Within HSE06 hybrid DFT, the Zr_Al–Mg_Al complex in alpha-aluminium oxide in R-3c (remark: shallow levels aren't counted) is found to have a q_max (most positive stable charge) of 1 e and a lowest stable charge state of -2 e.